Simulation summary

According to DFT (PBEsol), monoclinic NaHSe [P21/m] has a mean electron effective mass of 0.26 m_e.
At the r²SCAN+U level, monoclinic NaLaCoWO6 [P21] shows a mean electron effective mass of 6.50 m_e.
According to r²SCAN+U, Mg6ZnFeO8 [P4/mmm] has a mean electron effective mass of 0.37 m_e.
According to DFT (LDA), Mg2HgZnSe4 [Pmm2] has a mean electron effective mass of 0.11 m_e.